Calculations on PdSi4O9N2 (space group P-1) (element: N, hole: whole) with r2SCAN, with a whole hole yield a N K-edge energy at the first inflection point (full core hole) of 400.9 eV, an energy of the first absorption maximum at the nitrogen K edge in the full-core-hole (FCH) approximation of 401.3 eV, a X-ray absorption cross section at the first maximum of the nitrogen K edge in the full-core-hole approximation of 9.429 Mb and a position of the nitrogen K-edge absorption maximum in the full core-hole (FCH) approximation of 401.3 eV.